{"formula": "Pb2CaCl6", "sg": "Immm", "xc": "r2SCAN+rVV10", "net moment [μB per atom]": 0.0}
{"formula": "IrRhGdSi2", "sg": "P4/nmm", "xc": "DFT (r2SCAN)", "net moment [μB per atom]": 0.0}
{"formula": "CsTlF2", "sg": "Fd-3m", "xc": "PBE0", "net moment [μB per atom]": 0.0}
{"formula": "Bi2InIr2", "sg": "P6_3/mmc", "xc": "DFT (r2SCAN)", "net moment [μB per atom]": 0.0}
{"formula": "FeKCs3Se3", "sg": "P31c", "xc": "r2SCAN+rVV10", "net moment [μB per atom]": 0.0}
{"formula": "Nb2PdS6", "sg": "C2/m", "xc": "r2SCAN+rVV10", "net moment [μB per atom]": 0.0}
{"formula": "Bi3SbTe2Se4", "sg": "R3m", "xc": "r2SCAN+rVV10", "net moment [μB per atom]": 0.0}
{"formula": "TlFeBr4", "sg": "Pnna", "xc": "r2SCAN+rVV10", "net moment [μB per atom]": 0.0}
{"formula": "La5P4Se", "sg": "Immm", "xc": "r2SCAN+rVV10", "net moment [μB per atom]": 0.0}
{"formula": "MgPo2", "sg": "P4_2/mnm", "xc": "rev-vdW-DF2", "net moment [μB per atom]": 0.0}
{"formula": "Ba2TlSbTe4", "sg": "C2/m", "xc": "r2SCAN+rVV10", "net moment [μB per atom]": 0.0}
{"formula": "Ga2Zr5Si", "sg": "I4/mcm", "xc": "DFT (r2SCAN)", "net moment [μB per atom]": 0.2}